DFT results

Hf4RhPd (space group Cmmm, #65) was studied in r²SCAN, where its states at Fermi level with spin-orbit coupling equals 0.60 per eV per atom.
In8Ga6Sn (space group R-3, #148) was studied in r²SCAN, where its states at Fermi level with spin-orbit coupling equals 0.45 per eV per atom.
PbCeCuSe4 (space group P21/m) was studied in r²SCAN, where its states at Fermi level with spin-orbit coupling equals 0.50 per eV per atom.
Within r2SCAN+rVV10, Cs3Np3SnSe8 (space group R-3m, #166) is found to have a states at Fermi level with spin-orbit coupling of 0.32 per eV per atom.
Within r²SCAN, Sc3IrC4 (space group C2/m, #12) is found to have a states at Fermi level with spin-orbit coupling of 0.17 per eV per atom and a cohesive energy with spin-orbit coupling of 6.73 eV/atom.
Within r2SCAN+rVV10, RbTlTe2Se4 (space group I-42m, #121) is found to have a states at Fermi level with spin-orbit coupling of 0.26 per eV per atom.
Au3In2Ge (space group Cmc21, #36) was studied in r²SCAN, where its states at Fermi level with spin-orbit coupling equals 0.37 per eV per atom.
Within r²SCAN, CaPd3Sn2 (space group P6/mmm, #191) is found to have a states at Fermi level with spin-orbit coupling of 0.47 per eV per atom.
Within r²SCAN, Ta8Au (space group I4/mmm) is found to have a states at Fermi level with spin-orbit coupling of 0.69 per eV per atom.
NbV2Ir (space group Ama2, #40) was studied in r²SCAN, where its states at Fermi level with spin-orbit coupling equals 0.53 per eV per atom and its cohesive energy with spin-orbit coupling equals 5.99 eV/atom.
ordered Ta0.5Nb2.5Mo2 (space group P4/mmm, #123) was studied in r²SCAN, where its states at Fermi level with spin-orbit coupling equals 0.75 per eV per atom.
Within r²SCAN, Pd2Hg5 (space group P4/mbm, #127) is found to have a states at Fermi level with spin-orbit coupling of 0.43 per eV per atom.